## tetragonal Ni₄Ti₃Sb₄ in I-42m
r²SCAN results
shortest Ti–Ni distance: 2.47 Å
shortest Ni–Sb distance: 2.51 Å

## orthorhombic Mn₃CP in Cmcm
r²SCAN results
intensity reflection coefficient at 450 nm: 47 %
intensity reflection coefficient at 550 nm: 51 %
intensity reflection coefficient at 633 nm: 54 %
intensity reflection coefficient at 650 nm: 55 %

## tetragonal Ir₂MoIn in P4/mmm, in the unit cell of MgMoIr₂
PBEsol results
computed band gap: 0.00 eV

## rhombohedral Zn₂AgMgLa₄ in R-3m
r²SCAN results
Im ε_inter at ħω = 0.5 eV: 69
Im ε_inter at ħω = 0.75 eV: 31
Im ε_inter at ħω = 1 eV: 28
Im ε_inter at ħω = 1.25 eV: 29
Im ε_inter at ħω = 1.5 eV: 26
Im ε_inter at ħω = 2 eV: 20

## orthorhombic Sn₅Sr₃ in Cmcm
r²SCAN results
stiffness coefficient c11: 61.4 GPa
stiffness coefficient c12: 23.0 GPa
stiffness coefficient c13: 19.8 GPa
stiffness coefficient c22: 63.9 GPa
stiffness coefficient c23: 18.0 GPa
stiffness coefficient c33: 74.9 GPa

## rhombohedral SnPbAg₂Br₆ in R-3
r2SCAN+rVV10 shifted to the HSE06 gap results
long-wavelength refractive index: 2.30
high-frequency relative permittivity: 5.27
refractive index n (λ = 589 nm): 2.48
zero-frequency electronic birefringence Δn(0): 0.042
birefringence at 589 nm: 0.049
V_d: 7.8

## monoclinic PbNaB₅O₉ in P2₁/c, point defect Tl_Pb
HSE06 results
(+1/0) charge transition level above the VBM: 1.85 eV
(+1/0) charge transition level below the CBM: 4.10 eV
(0/−1) charge transition level above the VBM: 1.89 eV
(0/−1) charge transition level below the CBM: 4.05 eV

## orthorhombic WTlAsO₆ in Ima2
r²SCAN results
energy spacing of the two uppermost valence bands: 0.00 eV

## tetragonal Ni₄Ti₄Ge₇ in I4/mmm
r²SCAN results
computed band gap: 0.00 eV

## tetragonal HgCuRb₂F₆ in I4/mmm
r²SCAN results
energy above hull (E_hull): 0.0 meV per atom
energy of cohesion: 3.39 eV/atom
mass density: 5.58 g/cm3
ΔH_f (incl. SOC): -2.275 eV/atom

## beta-magnesium sulphate
r²SCAN results
electron–LO-phonon coupling constant α_e: 3.23
stabilisation energy of the electron polaron: 199 meV
electron polaron mass: 1.0 m_0
α_h: 7.69
average energy of the polar longitudinal-optic modes: 59 meV

## monoclinic KRbTeSe₄ in Cm
r2SCAN+rVV10 results
rubidium 4p occupation number per atom: 6.0
occupied Rb 4p band center relative to the valence band maximum: -10.82 eV
potassium 3p occupation number per atom: 6.0
occupied K 3p band center relative to the valence band maximum: -13.86 eV
tellurium 5s occupation number per atom: 1.9
occupied Te 5s band center relative to the valence band maximum: -10.76 eV

## tetragonal AuV in P4/mmm, +3% strain along [001], no Poisson relaxation
rSCAN results
DOS within ~0.2 eV of E_F: 1.202 states/eV per atom
mean Fermi speed: 3.531 10⁵ m/s

## orthorhombic ordered LaP₀.₈Sb₀.₂ in Immm
MS-PBEl results
DOS within ~0.2 eV of E_F: 0.088 states/eV per atom

## tetragonal CuPt₄Fe₃ in P4/mmm
PBEsol+SOC results
DOS within ~0.2 eV of E_F: 0.676 states/eV per atom
maximum local spin moment: 2.813 μ_B
largest single-atom μ_orb (magnitude): 0.063 μ_B

## melt-quenched amorphous Si₃₃.₃₃O₆₆.₆₇, point defect Ni_Si, E_F = E_VBM, μ_Ni = E(fcc Ni), μ_Si = E(elemental Si), energies per atom, average over sites
r²SCAN results
remark: the same calculation in HSE06 failed its lab check; a learned potential made the glass
defect formation energy (q = +1): 8.99 eV
defect formation energy (q = 0): 8.93 eV
defect formation energy (q = -1): 10.79 eV
defect formation energy (q = -2): 15.56 eV

## crystalline Re3Zr on amorphous ZrO2 with 4.5 O/nm² between them
r2SCAN with HSE06 band edges results
remark: a learned potential made the glass; doubtful
Schottky barrier Φ_p: 3.902 eV

## Bi3GeSe6 in R3, (01-12) surface
r2SCAN+rVV10 results
surface energy: 0.27 J/m2

## tetragonal Ni₂Au₄Ti₂B in I4/mmm
SevenNet-l3i5 (machine-learned potential) results
volume: 15.3 Å^3/atom

## arsenopyrite-type iridium pernitride
r²SCAN results
remark: without LO-TO splitting
highest optical phonon frequency at Γ: 881 cm⁻¹

## Ba2IrAgC in P4/mmm
PBEsol results
remark: without LO-TO splitting
highest optical phonon frequency at Γ: 736 cm⁻¹

## MnGaSe3 in C2/m
r²SCAN results
spin-wave velocity along the slowest direction: 3.0 km s⁻¹

## rhombohedral HgAg₂SrBr₆ in R3
r2SCAN+rVV10 results
energy above hull (E_hull): 55 meV per atom
energy of cohesion: 2.80 eV/atom
mass density: 5.53 g/cm3
ΔH_f (incl. SOC): -1.003 eV/atom

## NaCaGeO3(OH) in P21
r²SCAN results
hole mass m_h at 7 degrees from [101]: 6.3 m_0
hole effective mass along b: 7.7 m_0
hole mass m_h at 7 degrees from [10−1]: 9.7 m_0